DFT results

r²SCAN gives C(O)–Ca(Ga) in monoclinic Ga₂O₃ a pairing energy for (C(O)–Ca(Ga)) (q = 0) from C(O) (q = +1) + Ca(Ga) (q = -1) (positive means attraction) of 0.74 eV and a pairing energy for (C(O)–Ca(Ga)) (q = -2) from C(O) (q = -1) + Ca(Ga) (q = -1) (positive means attraction) of -1.04 eV.